At the vdW-DF-cx level, trigonal IrAg₂CuAl₄ (No. 156) shows an electronic density of states near the Fermi level (within about 0.2 eV) of 0.234 states/eV per atom.